First-principles data

At the r2SCAN+DMFT at 600 K with a fixed double counting level, Cr2N (P-31m) (double counting: fixed, bands: r2scan, kelvin: 600) shows a magnetic ions' share of the states at the poorer edge of the gap by DMFT, taken as 0 if there is no gap or a wide band sets it of 0.00 %.
At the r2SCAN level, the (11-2) facet of Ca2SmTaO6 (calcium samarium tantalum oxide) (P2_1, no. 4) shows a surface energy of 1.32 J/m2.
According to HSE06, WHfSi2 (tungsten hafnium silicide) (Imm2, no. 44) (remark: without LO-TO splitting) has a top optical phonon of 432 cm-1.
At the r2SCAN level, the V-W-Pt compound VWPt6 (P-6m2, no. 187) shows a volume of 15.1 Å³/atom.